First-principles data

r²SCAN+rVV10 gives BaCaSe<sub>2</sub> (R-3m) a unit cell volume (hexagonal axes) of 368.2 Å³ and a number of formula units Z of 3.
r2SCAN gives AgIn (Cmcm) a unit cell volume (8 atoms) of 167.8 Å³.
SevenNet-0 (machine-learned potential) predicts that CoRuSn<sub>8</sub> (I-4c2) has a unit-cell volume of 924.7 Å³ and a number of formula units Z of 4.
PBEsol predicts that zirconium monogermanide (Cmcm) has a unit-cell volume (Z = 4) of 146.3 Å³.
HISS predicts that Zn4Si (Im-3m) has a cell volume (10 atoms) of 183.2 Å³.
SevenNet-0 (machine-learned potential) gives InScGaAlO6 (R3) a unit-cell volume (hexagonal axes) of 327.2 Å³ and a number of formula units Z of 3.
rev-vdW-DF2 gives rock-salt indium nitride (Fm-3m) a unit-cell volume (8 atoms) of 105.0 Å³.
PBEsol predicts that Cu2ZnZrSe4 (I-42m) has a unit cell volume (16 atoms) of 360.9 Å³.
PBE gives tellurium (Pm-3m) a unit cell volume (1 atom) of 32.70 Å³.
MACE-MPA-0 (machine-learned potential) gives Ga<sub>4</sub>InMgO<sub>8</sub> (F-43m) a volume of the conventional unit cell of 641.3 Å³, a number of atoms in the cell of 56 and a volume per atom of 11.45 Å³.
r²SCAN+rVV10 predicts that Ti2CTe2 (P-3m1) has a conventional cell volume of 94.55 Å³ and a number of atoms in the cell of 5.
r²SCAN+D3(BJ)-ATM predicts that C<sub>5</sub>Hf<sub>6</sub>O (C2/m) has a cell volume (24 atoms) of 295.5 Å³.
r2SCAN predicts that MoRe3B4 (P-3m1) has a unit cell volume (16 atoms) of 169.9 Å³.
PBE+U predicts that Ba<sub>2</sub>O<sub>9</sub>V<sub>3</sub> (P2<sub>1</sub>) has a conventional cell volume of 440.4 Å³ and a number of formula units Z of 2.
r²SCAN+rVV10 predicts that HgCd2Te2Se (Cmc21) has a conventional cell volume (24 atoms) of 781.4 Å³ and a volume per atom of 32.56 Å³.
revPBE gives wurtzite-derived N<sub>3</sub>PZn<sub>2</sub> a cell volume V (24 atoms) of 262.8 Å³.
revPBE predicts that ordered In<sub>0.25</sub>Ga<sub>0.75</sub>P (Cm) has a unit cell volume (16 atoms) of 368.2 Å³.
r2SCAN predicts that As<sub>6</sub>O<sub>25</sub>Si<sub>5</sub> (P-31c) has a conventional cell volume of 962.6 Å³ and a number of atoms in the cell of 72.
PBEsol gives delafossite LaCuO2 (R-3m) a volume of the conventional unit cell (hexagonal axes) of 212.3 Å³ and a number of atoms in the cell of 12.
r2SCAN predicts that indium(III) telluride (I4<sub>1</sub>md) has a cell volume (Z = 4) of 847.1 Å³.
PBEsol gives GeOs<sub>3</sub> (Pm-3m) a cell volume of 56.75 Å³ and a number of formula units Z of 1.
r2SCAN gives AgZn2GaO4 (I-42m) a cell volume (Z = 2) of 201.1 Å³.
PBEsol+D3(BJ) gives COSe (R3m) a conventional cell volume (hexagonal axes) of 185.7 Å³, a number of formula units Z of 3 and a volume per atom of 20.63 Å³.
r²SCAN+D3(BJ) predicts that S<sub>2</sub>Sb<sub>2</sub>Se (R-3m) has a unit-cell volume (hexagonal axes, Z = 3) of 376.8 Å³ and a volume per atom of 25.12 Å³.
MACE-MPA-0 (machine-learned potential) predicts that ilmenite sodium niobate has a unit-cell volume (hexagonal axes, Z = 6) of 405.7 Å³.
r²SCAN+U predicts that Cu3O4 (P4/m) has a unit cell volume (Z = 1) of 87.22 Å³.
LDA gives BiHInK (P3m1) a volume of the conventional unit cell of 106.2 Å³ and a number of atoms in the cell of 4.
HSE06 gives bismuth tungstate (Aea2) a cell volume V of 508.3 Å³ and a number of atoms in the cell of 36.
r2SCAN predicts that Mg2C (Fm-3m) has a unit cell volume (Z = 4) of 158.8 Å³.
PBEsol+D3(BJ) gives defect chalcopyrite Al<sub>2</sub>CdTe<sub>4</sub> a unit cell volume of 420.0 Å³, a number of formula units Z of 2 and a volume per atom of 30.00 Å³.
PBEsol predicts that Ru<sub>3</sub>Ti<sub>5</sub> (P4/mmm) has a cell volume (Z = 1) of 116.7 Å³.
r²SCAN+rVV10 predicts that CoRhTe<sub>6</sub>Zr (Pm) has a unit-cell volume (72 atoms) of 1831 Å³.